We ran r2SCAN on Co₈Ir (I4/mmm, no. 139) and found that its per-axis rms displacement of Co atoms from equilibrium at 0 K is 0.039 Å and its per-axis rms displacement of Ir atoms from equilibrium at 0 K is 0.028 Å. When amorphous Zn–In–O (25.2 at.% Zn, 19.8 at.% In and 55 at.% O) is calculated with r²SCAN+rVV10 (remark: a learned potential made the glass), the gravimetric density is 6.233 g/cm3, the E is 98.715 GPa, the average cation CN is 4.776, the average bond distance is 2.074 Å and the formation energy relative to the pure elements is -1.640 eV atom⁻¹. We ran r²SCAN+rVV10 on C₁₆H₁₅NOS (Cc, no. 9) and found that its energy above hull (E_hull) is 166 meV/atom, its cohesive energy Ec is 5.05 eV atom⁻¹ and its volumetric mass density is 1.43 g/cm3. When NaCaGeBr₅ (C2/c, no. 15) is calculated with HSE06, the computed minimum vertical gap between the valence and conduction bands is 4.12 eV and the computed band gap with SOC is 4.00 eV. We ran r2SCAN on sodium triniobate (NaNb₃O₈) (Ibam, no. 72) and found that its volumetric mass density is 5.33 g/cm3, its decomposition energy (negative if stable) is 13 meV/atom and its cohesive energy Ec is 6.43 eV atom⁻¹. When Mg2AuAg (P4/mmm) is calculated with PBEsol, the E_f is -0.43 eV atom⁻¹. We ran r²SCAN+rVV10 on the neutral O vacancy (VO) in Ba₂YbBiO₆ (R3̄, no. 148) (30-atom cell, chemical potentials of the pure elements) (remark: doubtful: it includes the strain energy of another functional's geometry) and found that its defect formation enthalpy ΔHf is 2.57 eV. When Y₆Pd₂In (Immm, no. 71) is calculated with r2SCAN, the absorptive part of the interband relative permittivity at 0.5 eV is 59, the absorptive part of the interband relative permittivity at 0.75 eV is 46, the absorptive part of the interband relative permittivity at 1 eV is 38, the absorptive part of the interband relative permittivity at 1.25 eV is 32, the absorptive part of the interband relative permittivity at 1.5 eV is 25 and the absorptive part of the interband relative permittivity at 2 eV is 16.